When orthorhombic CdHg2Mg2S4Se in Imm2 is calculated with PBEsol, the conventional cell volume is 396.9 Å³ and the number of formula units Z is 2.
When orthorhombic BaWO4 (barium tungstate) in Cmcm is calculated with r2SCAN, the conventional cell volume (24 atoms) is 341.3 Å³.
When Ni3Cu3Sn2 in Pmm2 is calculated with r2SCAN, the conventional cell volume (8 atoms) is 105.3 Å³ and the volume per atom is 13.17 Å³.
We ran PET-OMAD-S (machine-learned potential) on hcp magnesium in P63/mmc and found that its conventional cell volume is 44.83 Å³ and its number of atoms in the cell is 2.
When monoclinic TaNbP2 in Pc is calculated with LAK, the conventional cell volume is 129.7 Å³ and the number of atoms in the cell is 8.
When monoclinic SnGe3 in C2/m is calculated with GFN1-xTB (tight binding), the conventional cell volume (16 atoms) is 417.7 Å³ and the volume per atom is 26.11 Å³.
When tetragonal ZnHfBi in P4/nmm is calculated with vdW-DF2, the conventional cell volume is 151.5 Å³, the number of formula units Z is 2 and the volume per atom is 25.24 Å³.
When Dy6MgSc2HfS14 in Pm is calculated with r2SCAN+rVV10, the conventional cell volume is 501.8 Å³ and the number of atoms in the cell is 24.
When HfZr2SnS8 in Cm is calculated with r2SCAN+D3(BJ), the conventional cell volume is 546.2 Å³ and the number of atoms in the cell is 24.
We ran PBE+D3(BJ) on rock-salt calcium sulfide in Fm-3m and found that its conventional cell volume (Z = 4) is 179.1 Å³ and its volume per atom is 22.39 Å³.
When Pt3RhCo6 in P3m1 is calculated with PBEsol, the conventional cell volume is 124.6 Å³, the number of formula units Z is 1 and the volume per atom is 12.46 Å³.
We ran r2SCAN on monoclinic AcRh(AsO4)2 in C2/m and found that its conventional cell volume (Z = 2) is 330.5 Å³.